{"formula": "AlBNAs", "sg": "R3m", "xc": "PBEsol on HSE06 bands + SOC", "remark": "doubtful", "hole mobility μh at room temperature (averaged over directions) [cm2/V·s]": 282.8, "μh,ab (300 K) [cm2/V·s]": 408.3, "c-axis hole mobility at room temperature [cm2/V·s]": 31.89, "300 K average hole mobility in the plane of the applied strain [cm2/V·s]": 408.3, "component of the hole mobility tensor normal to the strained plane at room temperature [cm2/V·s]": 31.89}
{"formula": "cubic indium(III) nitride", "experimental value": "InN (wurtzite, P63mc): hole mobility = 30 cm²/(V s) (300 K)", "xc": "PBEsol on HSE06 bands + SOC", "remark": "doubtful", "hole mobility μh at room temperature (averaged over directions) [cm2/V·s]": 96.99}
{"formula": "tetragonal lead titanium oxide", "sg": "P4mm", "case": "+2% equibiaxial strain in (001)", "xc": "PBEsol on HSE06 bands + SOC", "hole mobility μh at room temperature (averaged over directions) [cm2/V·s]": 81.28, "300 K average hole mobility in the plane of the applied strain [cm2/V·s]": 100.4, "component of the hole mobility tensor normal to the strained plane at room temperature [cm2/V·s]": 43.00}